DFT-r2SCAN predicts that Ta2NbP in Cmcm has a ΔHf of -0.68 eV per atom.
r2SCAN+rVV10 gives monoclinic Sn₄PdAs₂ in #12 an intraband plasma frequency of 4.51 eV, a √⟨v_F²⟩ of 9.07 ×10⁵ m/s, an interconnect figure of merit ρλ of 23.6 ×10⁻¹⁶ Ω m², a smallest intraband plasma frequency of 1.75 eV, a largest intraband plasma frequency of 5.93 eV and a resistivity–mean free path product along the best axis of 13.9 ×10⁻¹⁶ Ω m².